{"formula": "AlYLa₂O₆", "sg": "P3m1, No. 156", "xc": "SCAN", "volume of the conventional unit cell (10 atoms) [Å³]": 139.4}
{"formula": "TiSn₃S₂Se₃", "sg": "P3m1, No. 156", "xc": "rVV10", "volume of the conventional unit cell (Z = 1) [Å³]": 232.1, "volume per atom [Å³]": 25.79}
{"formula": "Ra4Ba2Hf5TiO18", "sg": "Amm2", "xc": "r²SCAN", "volume of the conventional unit cell [Å³]": 880.2, "number of atoms in the cell": 60}
{"formula": "TaNbCu2Si4", "sg": "P4mm", "xc": "PET-OMAD-S (machine-learned potential)", "volume of the conventional unit cell [Å³]": 110.2, "number of formula units Z": 1, "volume per atom [Å³]": 13.78}
{"formula": "C₆H₄BBrO₂", "sg": "C2/c, No. 15", "xc": "r2SCAN+D3(BJ)", "volume of the conventional unit cell [Å³]": 654.2, "number of formula units Z": 4}
{"formula": "Hg₅Se", "sg": "C2/m, No. 12", "xc": "r2SCAN+rVV10", "volume of the conventional unit cell [Å³]": 300.8, "number of formula units Z": 2}
{"formula": "BeCd₃N₂O", "sg": "P4/mmm, No. 123", "xc": "r²SCAN", "volume of the conventional unit cell [Å³]": 91.16, "number of formula units Z": 1}
{"formula": "InGa3As4", "sg": "P-43m", "xc": "PBE+D3", "volume of the conventional unit cell (8 atoms) [Å³]": 197.1}